Mg2Ni (Fddd, orthorhombic) was studied in r²SCAN, where its density of states at the Fermi level equals 0.42 per eV per atom.

Within r2SCAN+U, Ag6NiF8 (R-3, rhombohedral) is found to have a m_e* of 0.51 m_0.

Sr2Sb2O2Se3 (C2/m, monoclinic) was studied in r²SCAN, where its energy above hull (E_hull) equals 0.0 meV atom⁻¹, its E_coh equals 4.11 eV/atom, its ρ_calc equals 5.29 g/cm3 and its heat of formation with spin-orbit effects included equals -1.670 eV/atom.

Within evGW0 from r2SCAN, NaLiS (P4/nmm, tetragonal) is found to have a minimum direct band gap (evGW0) of 5.61 eV.

Ba5Sr3Pt2 (Ibam) was studied in r²SCAN, where its energy above hull (E_hull) equals 36 meV atom⁻¹, its E_coh equals 3.13 eV/atom, its ρ_calc equals 4.38 g/cm3 and its heat of formation with spin-orbit effects included equals -0.406 eV/atom.

Within r²SCAN, Mg3Ag (P6_3/mmc, hexagonal) is found to have a bare intraband plasma frequency ħω_p of 7.24 eV, a lowest bulk plasmon energy of 10.75 eV, a localised surface plasmon Q factor (−ε_1/ε_2) for 633 nm light of 1.4, a solar-weighted absorptance of an optically thick sample of 19 %, a visible transmittance T_vis at a film thickness of 10 nm of 20 % and a hyperbolic window width of 0.00 eV.

Within r2SCAN+rVV10, the (101) facet of BeSnSb2 (I-42d, tetragonal) (outermost layer Sb, subsurface Be and, on the other side, outermost layer Sn, subsurface Sb) is found to have an average surface energy of the two slab faces of 0.96 J/m2 and an isotropic part of the mean tensile surface stress of 1.4 N/m.

Within r²SCAN, ordered Cs1.5Rb0.5AuP (Pm, monoclinic) is found to have a V/N of 34 Å³/atom.